{"compound": "MnPtCuAl", "space_group": "F-43m", "method": "PBEsol+SOC", "remark": "another spin order may be lower", "magnetic moment [μB/formula unit]": 3.63}